Crystal	Space group	System	Method	Remark	Result
Pd<sub>6</sub>TaHf	No. 194	neutral Hf vacancy (VHf), 48-atom cell, chemical potentials of the pure elements	r2SCAN+D3(BJ)-ATM	-	defect formation energy 2.43 eV
Sr<sub>2</sub>H<sub>3</sub>F	No. 26	-	r2SCAN	-	electron density of states mass 2.4 m_e; effective density of conduction states at 300 K 9.4e+19 per cm³; distance to the next conduction band 0.00 eV; hole mass 4.5 m_e; hole density of states mass 6.8 m_e; effective density of valence states at 300 K 4.5e+20 per cm³
Hf5Si3 on Si(001), with segregated Au	-	-	r2SCAN with HSE06 band edges	this method failed its lab check	electron barrier 0.35 eV; hole barrier 0.76 eV
Ga<sub>6</sub>Ir<sub>4</sub>Y	No. 187	-	r2SCAN	-	volume 16.4 Å³/atom
ScCeCl<sub>5</sub>	No. 11	-	r2SCAN+U	-	energy of formation -2.44 eV/atom
Ga<sub>2</sub>Ag<sub>2</sub>Y	No. 129	-	r2SCAN	-	resistivity times mean free path along worst axis 16.2 ×10⁻¹⁶ Ω m²
Sm<sub>2</sub>MoO<sub>6</sub> (samarium oxymolybdate)	No. 15	-	r2SCAN shifted to the HSE06 gap	-	refractive index at 589 nm (along b) 2.14; refractive index at 589 nm (along c) 2.19; refractive index at 589 nm (perpendicular to the bc plane) 2.24
LaTiCo	P4/nmm	-	r2SCAN	-	energy of formation -0.10 eV/atom